First-principles data

Q: What does PET-OMAD-S (machine-learned potential) give for Rb2BrCl (P4/mmm)?
A: The conventional cell volume is 150.9 Å³ and the number of atoms in the cell is 4.

Task: estimate the DFT-r2SCAN result for N5YZr4 (#12).
Answer: conventional cell volume 249.6 Å³ and number of atoms in the cell 20